Simulation summary

As15BiIn16 in I-43m | HSEsol | unit-cell volume: 1799 Å³ | number of formula units Z: 2 | volume per atom: 28.11 Å³
SrTe2 in C2/c | r2SCAN+rVV10 | volume of the unit cell: 433.3 Å³ | number of formula units Z: 4
Co3GeHf3Si2 in P-6 | DFT (LDA) | cell volume (9 atoms): 125.2 Å³
Cu2GeHgS2Se2 in C2 | DFT-r2SCAN | conventional cell volume (Z = 2): 343.5 Å³
BaHgPb in P6_3/mmc | r2SCAN+rVV10 | unit cell volume: 206.8 Å³ | number of atoms in the cell: 6
iseite (Mn2Mo3O8) | HSE06+D3 (remark: D3 may have made this false) | unit cell volume: 289.9 Å³ | number of formula units Z: 2 | volume per atom: 11.15 Å³
Ge in P63/mmc | PET-OMAD-S (machine-learned potential) | cell volume (4 atoms): 73.52 Å³
1T-PtSe2 in P-3m1 | r2SCAN+rVV10 | cell volume V (3 atoms): 63.53 Å³
Ga2InS3 in C2/m | r2SCAN+D3(BJ) | conventional cell volume (24 atoms): 556.8 Å³
Ge7Sn in Amm2 | DFT-PBE | unit-cell volume: 410.0 Å³ | number of formula units Z: 2
BiSbTe3 in P21/m | PET-OMat-S+D3(BJ) (machine-learned potential) | volume of the unit cell: 328.7 Å³ | number of atoms in the cell: 10
W3NbGeSi7 in Cm | DFT-r2SCAN | volume of the conventional unit cell (24 atoms): 333.6 Å³ | volume per atom: 13.90 Å³
In2N5Sc3 in I4/mmm | DFT-PBEsol | cell volume V: 235.8 Å³ | number of atoms in the cell: 20
Br8I4K3RbTe2 in Pm | PET-OMAD-S+D3(BJ) (machine-learned potential) | unit cell volume: 601.6 Å³ | number of formula units Z: 1
IrO4Pt in Cmmm | DFT-HSE06 | cell volume (Z = 2): 127.2 Å³
Bi3InS6 in R3m | r2SCAN+rVV10 | cell volume (hexagonal axes): 756.0 Å³ | number of atoms in the cell: 30